First-principles data

Crystal, Space group, System, Functional, Remark, Result, experiment
orthorhombic Pt3Ta, "Pmmn, No. 59", absolute temperature 300 K, r2SCAN meta-GGA, "metallic, and in good metals electrons carry most of the heat; the lattice part leaves out scattering by electrons, so may be too high", electronic thermal conductivity by Wiedemann Franz at 300 K 22 W/(m K); lattice thermal conductivity (a) 6.5 W/(m K); lattice thermal conductivity (b) 6.7 W/(m K); lattice thermal conductivity (c) 5.5 W/(m K), -
Y4Pd3Cu, Pmm2, -, r2SCAN meta-GGA, "metallic, and in good metals electrons carry most of the heat", electronic thermal conductivity by Wiedemann Franz at 300 K 34 W/(m K); bulk over shear modulus 3.17; longitudinal sound speed 4.15 km/s; transverse sound speed 1.96 km/s; mean sound speed 2.20 km/s; Debye temperature 233 K; minimum lattice thermal conductivity 0.57 W/(m K), -
cubic Ga3Lu, "Pm-3m, No. 221", -, r2SCAN meta-GGA, "metallic, and in good metals electrons carry most of the heat", electronic thermal conductivity by Wiedemann Franz at 300 K 58 W/(m K); bulk over shear modulus 1.91; longitudinal sound speed 3.85 km/s; transverse sound speed 2.14 km/s; mean sound speed 2.38 km/s; Debye temperature 270 K; minimum lattice thermal conductivity 0.66 W/(m K), "Debye temperature = 187 K (single crystal, Grüneisen-Bloch fit to resistivity)"
hexagonal C2STi4Zn, "P-6m2, No. 187", -, r2SCAN meta-GGA, "metallic, and in good metals electrons carry most of the heat", electronic thermal conductivity by Wiedemann Franz at 300 K (PBEsol) 21 W/(m K); bulk over shear modulus 1.62; longitudinal sound speed 7.43 km/s; transverse sound speed 4.32 km/s; mean sound speed 4.80 km/s; Debye temperature 605 K; minimum lattice thermal conductivity 1.6 W/(m K), -
hexagonal As2Sc3Te, "P6_3/mmc, No. 194", -, r2SCAN meta-GGA, "metallic, and in good metals electrons carry most of the heat", electronic thermal conductivity by Wiedemann Franz at 300 K 35 W/(m K); bulk over shear modulus 1.49; longitudinal sound speed 5.54 km/s; transverse sound speed 3.30 km/s; mean sound speed 3.65 km/s; Debye temperature 388 K; minimum lattice thermal conductivity 0.86 W/(m K), -
trigonal ordered Hf0.5Ti1.5CAs, "P3m1, No. 156", -, r2SCAN meta-GGA, "metallic, and in good metals electrons carry most of the heat", electronic thermal conductivity by Wiedemann Franz at 300 K 14 W/(m K); bulk over shear modulus 2.02; longitudinal sound speed 6.32 km/s; transverse sound speed 3.45 km/s; mean sound speed 3.85 km/s; Debye temperature 476 K; minimum lattice thermal conductivity 1.3 W/(m K), -
YB4, P4/mbm, -, r2SCAN meta-GGA, "metallic, and in good metals electrons carry most of the heat", electronic thermal conductivity by Wiedemann Franz at 300 K 39 W/(m K); bulk over shear modulus 1.23; longitudinal sound speed 9.39 km/s; transverse sound speed 5.86 km/s; mean sound speed 6.45 km/s; Debye temperature 888 K; minimum lattice thermal conductivity 2.5 W/(m K), -
orthorhombic Ca2Si3Zn2, "Cmcm, No. 63", -, r2SCAN meta-GGA, "metallic, and in good metals electrons carry most of the heat", electronic thermal conductivity by Wiedemann Franz at 300 K 8.4 W/(m K); bulk over shear modulus 1.58; longitudinal sound speed 5.93 km/s; transverse sound speed 3.48 km/s; mean sound speed 3.85 km/s; Debye temperature 430 K; minimum lattice thermal conductivity 1.0 W/(m K), -
orthorhombic As2CaPd5, "Immm, No. 71", -, r2SCAN meta-GGA, "metallic, and in good metals electrons carry most of the heat", electronic thermal conductivity by Wiedemann Franz at 300 K 9.9 W/(m K); bulk over shear modulus 3.73; longitudinal sound speed 4.36 km/s; transverse sound speed 1.94 km/s; mean sound speed 2.19 km/s; Debye temperature 251 K; minimum lattice thermal conductivity 0.68 W/(m K), -
D019 Al3Y, -, -, r2SCAN meta-GGA, "metallic, and in good metals electrons carry most of the heat", electronic thermal conductivity by Wiedemann Franz at 300 K 48 W/(m K); bulk over shear modulus 1.66; longitudinal sound speed 6.11 km/s; transverse sound speed 3.53 km/s; mean sound speed 3.92 km/s; Debye temperature 433 K; minimum lattice thermal conductivity 1.0 W/(m K), -
rhombohedral Ca2IrSi, "R3m, No. 160", -, r2SCAN+rVV10, "metallic, and in good metals electrons carry most of the heat", electronic thermal conductivity by Wiedemann Franz at 300 K (PBEsol + spin-orbit coupling) 17 W/(m K); bulk over shear modulus 2.85; longitudinal sound speed 3.61 km/s; transverse sound speed 1.76 km/s; mean sound speed 1.98 km/s; Debye temperature 195 K; minimum lattice thermal conductivity 0.44 W/(m K), -
trigonal Ir7Rh2, "P-31m, No. 162", -, r2SCAN meta-GGA, "metallic, and in good metals electrons carry most of the heat", electronic thermal conductivity by Wiedemann Franz at 300 K 100 W/(m K); bulk over shear modulus 1.60; longitudinal sound speed 5.69 km/s; transverse sound speed 3.32 km/s; mean sound speed 3.68 km/s; Debye temperature 454 K; minimum lattice thermal conductivity 1.2 W/(m K), -
tetragonal Al3Ru4Zr, "P4/mmm, No. 123", -, r2SCAN meta-GGA, "metallic, and in good metals electrons carry most of the heat", electronic thermal conductivity by Wiedemann Franz at 300 K 49 W/(m K); bulk over shear modulus 2.04; longitudinal sound speed 6.44 km/s; transverse sound speed 3.51 km/s; mean sound speed 3.91 km/s; Debye temperature 480 K; minimum lattice thermal conductivity 1.3 W/(m K), -